First-principles data

According to r²SCAN, AuPtSc2 [P4/mmm] has a density of 10.81 g/cc, an E_hull (compound itself excluded from the hull) of 21 meV per atom and an atomization energy per atom of 5.36 eV/atom. According to r²SCAN+U, VCrSr2O6 [Fm-3m] has a density of 5.49 g/cc. At the optB86b-vdW level, Na2Ba2P [P-3m1] shows a density of 2.56 g/cc and a DOS(EF) of 0.51 per eV per atom. At the PBEsol level, AuAg2 [R-3m] shows a density of 13.64 g/cc, a mean distance to the closest neighbouring atom of 2.855 angstrom, an a of 2.855 angstrom, a lattice constant c of 21.35 angstrom and an average Au-site bond length (12 nearest neighbors) of 2.878 angstrom. At the r²SCAN+U level, Mn2KRbF6 [Fm-3m] shows a density of 3.87 g/cc. According to r²SCAN, TaMoN2 [P-6m2] has a density of 12.11 g/cc, an atomization energy per atom of 6.61 eV/atom and a DOS(EF) of 0.46 per eV per atom. According to r²SCAN+U, Fe4F13 [C2/m] has a density of 3.59 g/cc and an E_hull (compound itself excluded from the hull) of 60 meV per atom. At the PBEsol level, B2 ScCu [Pm-3m] shows a density of 5.425 g/cc, a mean distance to the closest neighbouring atom of 2.784 angstrom, an a of 3.214 angstrom and an average Cu-site bond length (8 nearest neighbors) of 2.784 angstrom. As measured, it has a = 3.256 Å (CsCl type, 298 K). At the r²SCAN level, Co6H [P-31m] shows a density of 8.94 g/cc, an atomization energy per atom of 4.34 eV/atom and a DOS(EF) of 0.64 per eV per atom. At the r²SCAN+rVV10 level, AlTlLi2S4 [Pmn2_1] shows a density of 3.63 g/cc, an E_hull (compound itself excluded from the hull) of -1 meV per atom and an atomization energy per atom of 3.82 eV/atom. At the r²SCAN level, PtTi2C [P6_3/mmc] shows a density of 9.62 g/cc, an E_hull (compound itself excluded from the hull) of 86 meV per atom, an atomization energy per atom of 6.57 eV/atom and a DOS(EF) of 0.81 per eV per atom. At the r²SCAN+U level, FeSrO2Cl [Cmcm] shows a density of 4.44 g/cc. According to r²SCAN, Pb3In [Pm-3m] has a density of 10.17 g/cc, an atomization energy per atom of 2.71 eV/atom and a DOS(EF) of 0.59 per eV per atom. At the r²SCAN level, Pt2K [Fd-3m] shows a density of 12.26 g/cc, an E_hull (compound itself excluded from the hull) of 46 meV per atom, an atomization energy per atom of 4.35 eV/atom and a DOS(EF) of 0.36 per eV per atom. According to r²SCAN, CsSn2Cl5 [I4/mcm] has a density of 3.59 g/cc, an E_hull (compound itself excluded from the hull) of -9 meV per atom and an atomization energy per atom of 3.19 eV/atom. According to r²SCAN, CuNiTbSi6 [Cmcm] has a density of 5.25 g/cc and a DOS(EF) of 0.338 per eV per atom. At the r²SCAN level, NiLi [P-6m2] shows a density of 4.96 g/cc, an E_hull (compound itself excluded from the hull) of 37 meV per atom, an atomization energy per atom of 3.08 eV/atom and a DOS(EF) of 0.57 per eV per atom. At the r²SCAN level, LaPtC [P4/mmm] shows a density of 9.78 g/cc, an E_hull (compound itself excluded from the hull) of 221 meV per atom, an atomization energy per atom of 6.37 eV/atom and a DOS(EF) of 0.41 per eV per atom. At the PBE level, CuK3Ge4 [Pmmn] shows a density of 3.24 g/cc and an atomization energy per atom of 2.84 eV/atom. At the r²SCAN level, RuNiKF6 [P1] shows a density of 3.73 g/cc, an E_hull (compound itself excluded from the hull) of 59 meV per atom and an atomization energy per atom of 4.17 eV/atom. According to PBE, M'-YTaO4 [P2/c] has a density of 7.35 g/cc, an E_hull (compound itself excluded from the hull) of -56 meV per atom and an atomization energy per atom of 7.40 eV/atom. Measurements on YTaO4 (M' monoclinic, P2/c) find a density of 7.55 g/cm³ (lightly doped phosphor). At the r²SCAN+D4 level, As2NH3I4 [P1] shows a density of 3.96 g/cc and an E_hull (compound itself excluded from the hull) of 72 meV per atom. According to r²SCAN, Ti5B4N3 [P-3m1] has a density of 4.99 g/cc, an atomization energy per atom of 6.71 eV/atom and a DOS(EF) of 0.37 per eV per atom. At the r²SCAN level, MgNaBO3 [C2/m] shows a density of 2.97 g/cc, an E_hull (compound itself excluded from the hull) of -4 meV per atom and an atomization energy per atom of 5.54 eV/atom.